Mg4Ag5Sn in P4/mmm / r²SCAN / states at the Fermi level per eV per atom of its element (Ag 4d) 0.027 / states at the Fermi level per eV per atom of its element (Sn 5s) 0.080 / states at the Fermi level per eV per atom of its element (Sn 5p) 0.47
orthorhombic inverse perovskite Sr3SiO, O_Si defect, defect formation energy minimized over growth conditions / r²SCAN+rVV10 with HSE06 band edges (remark: further charges may be stable) / formation energy with Fermi level at valence band top (charge +1) 1.60 eV / formation energy with Fermi level at valence band top (charge 0) 1.99 eV
NaEu4S5 in I4/m / r²SCAN+rVV10 / quadrupole coupling size (Eu) 20.9 MHz / highest NQR line (Eu) 6.25 MHz
hexagonal SrAgP in No. 194 / r²SCAN (remark: without LO-TO splitting) / highest zone-center phonon 241 cm-1
orthorhombic SrCaHf2O6 in No. 26 / LMBJ (remark: doubtful) / hole mass (harmonic mean over directions) 5.115 m_e
Ba5Sr2Au in Cmc21 / r²SCAN / mean Bader charge (Ba) 0.26 e / mean Bader charge (Sr) 0.43 e / mean Bader charge (Au) -2.10 e
rhombohedral MgPb3SnTe5 in No. 160 / PET-OMAD-S (machine-learned potential) / volume 31.4 Å³/atom
Y6Ge2AsS3 in C2/m / r²SCAN / interband ε2 (0.5 eV) 1.3 / interband ε2 (0.75 eV) 2.5 / interband ε2 (1 eV) 5.5 / interband ε2 (1.25 eV) 8.1 / interband ε2 (1.5 eV) 9.5 / interband ε2 (2 eV) 8.7
SrSbBiO6 in P312 / r²SCAN / volume 15.3 Å³/atom
monoclinic YCrOSe2 in No. 12 / r²SCAN / plasma frequency 0.41 eV / rms Fermi velocity 1.82 ×10⁵ m/s / resistivity times mean free path 680 ×10⁻¹⁶ Ω m² / lowest plasma frequency 0.28 eV / highest plasma frequency 0.50 eV / resistivity times mean free path along best axis 548 ×10⁻¹⁶ Ω m²
non-crystalline hafnium-silicon-nitrogen-oxygen (18.2 at.% Hf, 18.2 at.% Si, 18.2 at.% N and 45.5 at.% O), H_i defect / HSE (remark: this method failed its lab check in oxides; a learned potential made the glass) / standard deviation over sites of the transition level above valence band (+1/-1) 0.14 eV
tetragonal Y2MgSn in No. 123 / r²SCAN / bulk modulus 56 GPa